1. TlCuZrS3 (space group Cmcm): DFT-HSE06 calculated band gap 1.58 eV
2. Ir2FeAl (space group Fm-3m): DFT-r2SCAN largest atomic moment 3.42 μB, magnetisation 0.98 T, size of the spin polarisation at Fermi level 72 %, lead of parallel spins over the best other order 30 meV per magnetic atom
3. wurtzite ZnS (space group P63mc), -3% biaxial strain in the (0001) plane: HSE06@PBE calculated band gap 3.44 eV [measured: unstrained ZnS (2H, P63mc): band gap = 3.91 eV (2 K, gap at Gamma)]
4. CsScI3 (space group P63/mmc): rev-vdW-DF2 energy to give off solid I 1.83 eV per I atom
5. KMn3O6 (space group Cm, monoclinic): r2SCAN+U largest atomic moment 3.35 μB, magnetisation 0.00 T, lead of parallel spins over the best other order -8 meV per magnetic atom
6. Na-doped SnSe (10^19.6 cm⁻³) grown at 625 °C with an anion share of 0.3: VASP (PBEsol) log10 of the holes per cm³ 19.66, acceptor level 0.00147 eV, log10 of the compensating charge per cm³ 15.92, supersaturation -0.365 eV
7. Gd2ThO2S3 (space group I4mm, tetragonal): DFT-r2SCAN bulk modulus 95 GPa
8. Cu3I2Cl (space group Pnnm, orthorhombic): r2SCAN+rVV10 formation energy -0.29 eV/atom
9. La3ZrSb5 (space group P63/mcm, hexagonal): DFT (LDA) density 7.69 g/cm³, states at Fermi level 0.36 per eV per atom
10. BaSrNiPoO6 (space group F-43m, cubic): r2SCAN+U calculated band gap 0.06 eV
11. LiCa3Fe2N3 (space group Cccm): DFT-r2SCAN density 3.33 g/cm³, energy above competing phases 34 meV/atom, cohesive energy 4.23 eV/atom
12. KSCl6 (space group R-3m, rhombohedral): DFT-r2SCAN formation energy -0.62 eV/atom
13. YPt2Sn (space group P63/mmc, hexagonal): DFT-r2SCAN density 12.30 g/cm³, energy above competing phases -30 meV/atom, cohesive energy 5.75 eV/atom, states at Fermi level 0.44 per eV per atom
14. Sc3Hf3OsSb2 (space group P-62m, hexagonal): r2SCAN, from the Fermi surface mean plasma frequency 2.46 eV
15. Na3Ag3Sb2 (space group R-3m): r2SCAN+rVV10 density 5.22 g/cm³, energy above competing phases 19 meV/atom, cohesive energy 2.61 eV/atom
16. BeAlBS4 (space group Pnma, orthorhombic): r2SCANh magnetic moment 0.00 μB/atom
17. β-GaS (space group P63/mmc), sheet, 1 layer: PBE+D3(BJ) calculated smallest direct gap 2.692 eV [measured: bulk GaS (P63/mmc): smallest direct gap = 2.8 eV (298 K, approximate one-photon absorption edge)]
18. B3 beryllium telluride, +3.6% (110) biaxial strain, out-of-plane dimension fixed: SCAN energy relative to the unstrained cell 25.31 meV/atom, mean in-plane stress, positive in tension 4.672 GPa
19. (010)-oriented Ir5CoAl6 surface (space group Cmmm, orthorhombic), 12.7-Å-thick slab: PET-OMat-S (machine-learned potential) surface energy 1.76 J/m2
20. Tl2Cu2SiSe4 (space group Ibam), (110) surface: r2SCAN+rVV10 surface semilocal ionisation energy 4.72 eV, surface semilocal electron affinity 4.11 eV
21. NaMn2O4 (space group Cmcm): r2SCAN+U density 4.74 g/cm³, states at Fermi level 0.22 per eV per atom
22. InGa2AlP4 (space group C2, monoclinic): HSEsol calculated band gap 1.80 eV
23. LiLa3Se5 (space group P63/mcm, hexagonal): DFT-r2SCAN density 5.95 g/cm³, cohesive energy 5.05 eV/atom
24. Os (space group P63/mmc), at 1.5 GPa: DFT-PBEsol lattice constant a 2.724 Å, lattice constant c 4.304 Å, density 22.84 g/cm³, mean distance to the nearest neighbour 2.666 Å, shortest distance from Os to its first shell of neighbours 2.666 Å, longest distance from Os to its first shell of neighbours 2.724 Å [measured: Os (hcp, P63/mmc) at ambient pressure: a = 2.733, c = 4.319 Å (298 K); Os (hexagonal, P63/mmc) at ambient pressure: density = 22.5 g/cm³]